| Compound | Space group | System | Method | Remark | Result | experimental value |
|---|---|---|---|---|---|---|
| C18H16B2F8N4 | P-1 | - | r2SCAN+rVV10 | - | CBM effective mass 6.20 m₀ | - |
| Hf$_6$Ga$_2$Al | P$\bar{6}$2m, #189 | - | r²SCAN | - | ⟨q$_{Bader}$⟩(Hf) 0.84 e; ⟨q$_{Bader}$⟩(Ga) -1.71 e; ⟨q$_{Bader}$⟩(Al) -1.62 e | - |
| Ru$_2$MnGe | Fm$\bar{3}$m, #225 | - | HSEsol | - | E$_f$ -0.46 eV/atom | - |
| Ca2InVO6 | P21/c | - | r²SCAN | - | ∂E$_g$/∂p 11.2 meV/GPa; calculated change in band gap per unit volumetric strain -1.89 eV; calculated direct-gap volume deformation potential a$_V$ -1.31 eV; incompressibility K 169 GPa | - |
| SrCaMnSe3 | Cmcm | - | r2SCAN+rVV10 shifted to the HSE06 gap | - | refractive index n along [100] at λ = 589 nm 2.47; b-axis refractive index at 589 nm 2.41; refractive index n in the crystallographic c direction at λ = 589 nm 2.46 | - |
| Sr2BiSbO6 | R-3 | at 8 GPa | r²SCAN | - | lowest optical phonon frequency at Γ (imaginary shown as negative) 66.38 cm^-1; ε$_∞$ (isotropic average) 4.544; zero-frequency electronic refractive index (directional average) 2.132; birefringence (n$_e$ − n$_o$) -0.086 | - |
| O5PbPu | C2/c, No. 15 | - | r²SCAN | - | total magnetic moment per atom 0.00 Bohr magnetons per atom | - |
| NbW$_5$CN$_5$ | Pm, #6 | - | r²SCAN | - | average distance from W to its 6 nearest neighbors 2.191 angstrom | - |
| rhombohedral La$_2$Co$_7$ | - | - | r²SCAN | - | largest local moment 1.88 μB; J$_s$ 0.81 T; absolute spin polarisation at the Fermi level 69 %; min(E$_{non}$-FM) − E$_{FM}$ 13 meV per magnetic atom | La2Co7 (P63/mmc): saturation moment per atom = 0.733 μB |
| LiTh$_2$Ir$_4$Si$_3$ | P$\bar{4}$m2, #115 | - | r²SCAN | - | imaginary part of the interband dielectric function at 3 eV 19; imaginary part of the interband dielectric function at 5 eV 9.7 | - |
| BaMnS$_3$ | C2/c, #15 | - | r2SCAN shifted to the HSE06 gap | - | calculated blueshift of the absorption onset from the bandgap 0.12 eV; lowest photon energy with direct absorption coefficient α$_{dir}$ ≥ 10 μm⁻¹ 1.73 eV; direct optical absorption coefficient α at λ = 589 nm 17 per μm; photovoltaic efficiency limit of a 0.5 μm film from direct optical transitions 25.2 % | - |
| Sc$_3$NiRh$_2$Ga$_3$ | P$\bar{6}$2m, #189 | - | r²SCAN | - | ⟨q$_{Bader}$⟩(Sc) 1.57 e; ⟨q$_{Bader}$⟩(Ni) -0.92 e; ⟨q$_{Bader}$⟩(Rh) -1.60 e; ⟨q$_{Bader}$⟩(Ga) -0.20 e | - |
| Rb$_3$Np$_3$VS$_8$ | R$\bar{3}$m, #166 | - | r2SCAN+rVV10 shifted to the HSE06 gap | - | n$_∞$ 2.59; optical dielectric constant 6.72; refractive index at 589 nm 1.75; long-wavelength birefringence 0.866; birefringence (λ = 589 nm) 1.017; lowest photon energy with direct absorption coefficient α$_{dir}$ ≥ 1 μm⁻¹ 1.23 eV | - |
| Li$_2$NbO$_3$ | C2/m, #12 | - | r²SCAN | - | highest infrared-active longitudinal optical mode frequency 763 cm^-1 | - |
| ordered InP$_{0.8}$Sb$_{0.2}$ | Imm2, #44 | - | GGA-PBEsol | - | E$_f$ -0.16 eV/atom | - |
| Co2Al5 | P63/mmc | - | PBEsol+SOC | - | near-Fermi-level density of states (DOS, window half-width ≈ 0.4 eV) 0.286 states/eV per atom | - |
| Ge2SeTe | P21/m | sheet, 1 layer | rev-vdW-DF2 | - | cleavage energy 0.49 J m-2 | - |
| BiPtTeO$_6$ | P$\bar{3}$1c, #163 | - | HSE06 | - | calculated energy gap including spin-orbit interaction 0.00 eV | - |
| NaMg$_4$P$_3$ | R$\bar{3}$m, #166 | - | r2SCAN shifted to the HSE06 gap | - | n$_∞$ 2.60; optical dielectric constant 6.75; refractive index at 589 nm 2.86; long-wavelength birefringence 0.086; birefringence (λ = 589 nm) 0.138; lowest photon energy with direct absorption coefficient α$_{dir}$ ≥ 1 μm⁻¹ 2.54 eV | - |
| Ba2GaTiSe5 | Cmc21 | - | HSE06 | - | calculated electronic band gap 1.77 eV | - |
| crystalline TiZrN$_2$/a-HfO$_2$ interface, with 2 interfacial O atoms per nm² | - | - | r2SCAN with HSE06 band edges | a learned potential made the glass; doubtful | E$_F$ − E$_v$ at the interface 3.867 eV | - |
| La$_2$Pd$_4$GaSi$_3$ | P$\bar{4}$m2, #115 | - | r²SCAN | - | free-carrier plasma frequency 4.26 eV; Fermi velocity v$_F$ (rms) 4.86 ×10⁵ m/s; resistivity–mean free path product (ρλ) 14.1 ×10⁻¹⁶ Ω m²; minimum plasma energy ħω_p 2.80 eV; Drude plasma energy (maximum over directions) 4.82 eV; resistivity–mean free path product along the best axis 11.0 ×10⁻¹⁶ Ω m² | - |
| 4H-SiC | - | V$_{Si}$ defect, at (0, 0, 0), Wyckoff 2a | r2SCAN with HSE06 band edges | - | E$_{ZPL}$ (electron capture, initial charge +2) 1.72 eV; relaxation energy E$_{rel}$ (electron capture, initial charge +2) 0.36 eV; mean phonon energy ħω for electron capture at q = +2 91 meV; luminescence band maximum for radiative capture of an electron by the defect with charge +2 1.36 eV | - |
| Cu$_6$Au$_5$Ga | Cmmm, #65 | - | r²SCAN | - | C$_{11}$ 191 GPa; C$_{12}$ 130 GPa; C$_{13}$ 144 GPa; C$_{22}$ 192 GPa; C$_{23}$ 142 GPa; C$_{33}$ 162 GPa | - |
| Ta$_5$Ge$_3$ | I4/mcm, #140 | - | r²SCAN | - | averaged Ta self-IFC 214 N/m; averaged Ge self-IFC 197 N/m | - |
| HfGeO$_4$ | I4$_1$/amd, #141 | calculated at 600 K | r²SCAN | - | wavenumber below which modes carry 50% of the heat in a polycrystal with 100 nm grains 91 cm^-1; wavenumber below which modes carry 90% of the heat in a polycrystal with 100 nm grains 332 cm^-1 | - |
| CoIn2 | P-1 | - | r²SCAN | - | ⟨q$_{Bader}$⟩(Co) -0.34 e; ⟨q$_{Bader}$⟩(In) 0.17 e | - |
| Sc$_2$HfN | Immm, #71 | -1.2% biaxial strain parallel to (001) | r²SCAN | - | cell volume per atom 17.8 A^3/atom | - |
| Pb2YPaS6 | R3 | - | r2SCAN+rVV10 shifted to the HSE06 gap | - | n$_∞$ 2.63; optical dielectric constant 6.90; refractive index at 589 nm 2.83; long-wavelength birefringence 0.083; birefringence (λ = 589 nm) 0.099; Abbe's number 9.3 | - |
| cotunnite HfO$_2$ | - | C$_{O}$ defect, Wyckoff site 4c, atomic coordinates 0.48, 0.25, 0.84 | r2SCAN with HSE06 band edges | - | (+4/+2) charge transition level above the VBM 1.89 eV; (+4/+2) charge transition level below the CBM 3.09 eV; (-1/-2) charge transition level above the VBM 3.21 eV; (-1/-2) charge transition level below the CBM 1.77 eV | - |
| Y$_2$NpPuO$_8$ | Pmmm, #47 | - | r²SCAN | - | N$_v$ at 300 K 5.6e+19 per cm³; valence-band separation E$_{v1}$ − E$_{v2}$ within the VBM spin channel 0.18 eV; energy separation between the spin-up and spin-down valence-band maxima 0.98 eV | - |
| IrRh$_3$ | I4/mmm, #139 | - | LDA | - | near-Fermi-level density of states (DOS, window half-width ≈ 0.2 eV) 1.156 states/eV per atom; average Fermi velocity 4.888 10⁵ m/s | - |